| Formula | Space group | Case | Method | Remark | Result | experiment |
|---|---|---|---|---|---|---|
| rhombohedral Bi2Te3 | R-3m | - | r2SCAN meta-GGA | - | low-frequency dielectric constant 73.9 | static permittivity 290 (in the basal plane) |
| kesterite Cu2BeSnSe4 | - | mobile electrons | r2SCAN + spin-orbit coupling | The undoped crystal's own electrons and holes change the coefficient by 10 μV/K or more up to 10¹⁸ per cm³ at 600 K and up to 10¹⁹ at 900 K, and the second set's often at heavier doping and lower temperature too. Those values hang on the gap, and on giving electrons and holes the same relaxation time. r2SCAN usually makes a gap too narrow. HSE06 gives these bands a gap of 1.12 eV | thermopower at 900 K for a doping level of 1e+18 cm⁻³ -195 μV/K; thermopower at 900 K for a doping level of 1e+19 cm⁻³ -283 μV/K; thermopower at 900 K for a doping level of 1e+20 cm⁻³ -184 μV/K; thermopower at 900 K for a doping level of 1e+21 cm⁻³ -73 μV/K | - |
| (101)-oriented ZrMoSi surface | Pnma | terminated by ZrSi over Zr | r2SCAN meta-GGA | - | work function 3.66 eV | - |
| Sc3Ir2Cu | Cmmm | - | r2SCAN meta-GGA | - | elastic stiffness C44 69.5 GPa; elastic stiffness C55 70.1 GPa; elastic stiffness C66 33.8 GPa | - |
| K3CeBi2Te6 | C2/m | - | HSE06 hybrid DFT | - | calculated band-gap energy 2.42 eV | - |
| K3CaHP2O8 | C2/m | - | r2SCAN meta-GGA | - | me* (DOS) 0.52 m_0; effective density of states in the conduction band at 300 K 9.4e+18 cm⁻³; spacing of the two lowest CBs 1.29 eV; hole effective mass mp* 3.7 m_0; valence-band density-of-states effective mass 5.5 m_0; valence-band effective DOS at 300 K 3.3e+20 cm⁻³ | - |
| V4Cr3Rh | P4/mmm | - | r2SCAN meta-GGA | - | imaginary part of the interband dielectric function at 3 eV 29; imaginary part of the interband dielectric function at 5 eV 9.2 | - |
| cubic ZnTe (110) covered by cubic HfPdSn (110) | - | - | r2SCAN+rVV10 | - | work of separation W_sep 1.90 J m-2; minimum interfacial distance 2.61 angstrom; interface dipole Δ 0.475 eV | - |